Calculated properties

Task: estimate the r²SCAN+rVV10 result for KNaNp₂Br₈ [P1̄].
Answer: NN Np–Br separation 2.84 Å, NN Na–Br separation 2.89 Å and NN K–Br separation 3.15 Å

Q: What does DFT-HSE06 give for Sc substituting for Mg (ScMg) in Mg₃Sb₂ [P3̄m1] (1a (0, 0, 0))?
A: The ε(+/0) − E_v is 0.55 eV and the E_c − ε(+/0) is 0.07 eV.

Task: estimate the r²SCAN with HSE06 band edges result for an interstitial H atom (Hᵢ) in zinc-blende GeSi (growth conditions giving the lowest defect formation energy).
Answer: midgap formation energy 2.12 eV

Task: estimate the r²SCAN+U result for CuPtTaO₆ [P4₂nm].
Answer: magnitude of the spin contribution to the copper magnetic moment in the presence of SOC 0.87 μB, magnitude of the spin contribution to the platinum magnetic moment in the presence of SOC 0.17 μB, magnitude of the spin contribution to the oxygen magnetic moment in the presence of SOC 0.13 μB and net μ_spin (SOC) 1.89 μB per formula unit